First-principles data

rhombohedral Au4Ag2MgSr [R-3m, #166] was studied in r2SCAN meta-GGA, where its number of 4d electrons per silver atom in filled states equals 9.9, its centroid of the occupied Ag 4d PDOS (EF = 0) equals -4.66 eV, its number of 5d electrons per gold atom in filled states equals 9.8 and its centroid of the occupied Au 5d PDOS (EF = 0) equals -4.47 eV.
Sn6GeF16 [C2/c] was studied in r2SCAN+rVV10, where its number of 4p electrons per germanium atom in filled states equals 0.7, its germanium 4p band centre (filled states only, valence band top at zero) equals -6.23 eV, its number of 2p electrons per fluorine atom in filled states equals 5.6 and its fluorine 2p band centre (filled states only, valence band top at zero) equals -4.16 eV.